First-principles data

With hybrid DFT (HSE06), we obtain for SnPbFr (space group P4/nmm, tetragonal) a theoretical bandgap energy of 0.00 eV. Calculations on TiHfMgO5 (space group Cmc21, orthorhombic) (biaxially strained by +0.8% in the (001) plane) with optB88-vdW yield a theoretical bandgap energy of 3.23 eV.